{"compound": "bcc Fe", "space_group": "Im-3m", "method": "SevenNet-l3i5 (machine-learned potential)", "unit cell volume [Å³]": 22.97, "number of atoms in the cell": 2}
{"compound": "SiSn", "space_group": "P-6m2, No. 187", "method": "DFT-HSE06", "unit cell volume [Å³]": 108.0, "number of formula units Z": 2, "volume per atom [Å³]": 26.99}
{"compound": "CsRbTa4O10F2", "space_group": "I-4m2, No. 119", "method": "DFT-r2SCAN", "unit cell volume [Å³]": 581.4, "number of atoms in the cell": 36}
{"compound": "IrPdHf2", "space_group": "Fm-3m, No. 225", "method": "vdW-DF2", "unit cell volume (Z = 4) [Å³]": 306.2, "volume per atom [Å³]": 19.14}
{"compound": "diniobium carbide", "space_group": "P-3m1, No. 164", "method": "DFT-HSE06", "unit cell volume [Å³]": 41.70, "number of atoms in the cell": 3}
{"compound": "LaMgIn2", "space_group": "Fm-3m, No. 225", "method": "DFT-r2SCAN", "unit cell volume [Å³]": 429.4, "number of formula units Z": 4}
{"compound": "NiIn3", "space_group": "Immm", "method": "DFT-PBEsol", "unit cell volume (Z = 2) [Å³]": 164.1}
{"compound": "LiCuH", "space_group": "P4/mmm, No. 123", "method": "DFT (LDA)", "unit cell volume (3 atoms) [Å³]": 26.58}
{"compound": "fcc magnesium", "method": "PET-OMAD-S (machine-learned potential)", "unit cell volume (4 atoms) [Å³]": 90.12, "volume per atom [Å³]": 22.53}
{"compound": "Ni6SnSb", "space_group": "P-6m2, No. 187", "method": "vdW-DF2", "unit cell volume (Z = 1) [Å³]": 113.9, "volume per atom [Å³]": 14.23}
{"compound": "sphalerite-type cadmium selenide", "method": "SevenNet-l3i5 (machine-learned potential)", "unit cell volume [Å³]": 239.5, "number of formula units Z": 4}
{"compound": "Ti6AlBSb", "space_group": "P-6, No. 174", "method": "DFT-PBEsol", "unit cell volume (9 atoms) [Å³]": 141.5, "volume per atom [Å³]": 15.72}
{"compound": "half-Heusler TiIrAs", "space_group": "F-43m, No. 216", "method": "DFT (LDA)", "unit cell volume (12 atoms) [Å³]": 198.3}
{"compound": "La2PtO4", "space_group": "Cmce, No. 64", "method": "DFT-r2SCAN", "unit cell volume (28 atoms) [Å³]": 427.3}
{"compound": "LuAgS2", "space_group": "I41/amd", "method": "DFT-HSE06", "unit cell volume [Å³]": 343.8, "number of formula units Z": 4, "volume per atom [Å³]": 21.49}
{"compound": "Sn3SiO8", "space_group": "R-3, No. 148", "method": "PET-OMat-S+D3(BJ) (machine-learned potential)", "unit cell volume (hexagonal axes) [Å³]": 369.7, "number of formula units Z": 3}
{"compound": "V16N17", "space_group": "P-6m2, No. 187", "method": "DFT-r2SCAN", "unit cell volume [Å³]": 280.2, "number of formula units Z": 1}
{"compound": "Pt9Si", "space_group": "P4/nmm", "method": "DFT-r2SCAN", "unit cell volume [Å³]": 1226, "number of formula units Z": 8, "volume per atom [Å³]": 15.33}
{"compound": "InAl2P2Sb", "space_group": "I-4m2, No. 119", "method": "DFT-PBEsol", "unit cell volume [Å³]": 296.9, "number of atoms in the cell": 12}
{"compound": "Ti2RuRh", "space_group": "Fm-3m, No. 225", "method": "DFT (LDA)", "unit cell volume [Å³]": 223.0, "number of formula units Z": 4}
{"compound": "Ta2Pd3", "space_group": "I4/mmm, No. 139", "method": "DFT-r2SCAN", "unit cell volume [Å³]": 158.6, "number of formula units Z": 2, "volume per atom [Å³]": 15.86}
{"compound": "Sr3Fe2MoO9", "space_group": "C2/m, No. 12", "method": "PBE+U", "unit cell volume (60 atoms) [Å³]": 754.8, "volume per atom [Å³]": 12.58}
{"compound": "orthorhombic silver aluminate", "method": "WC", "unit cell volume [Å³]": 202.3, "number of atoms in the cell": 16, "volume per atom [Å³]": 12.64}
{"compound": "La3Pt3Zn", "space_group": "Cmcm, No. 63", "method": "DFT-r2SCAN", "unit cell volume (Z = 4) [Å³]": 665.6, "volume per atom [Å³]": 23.77}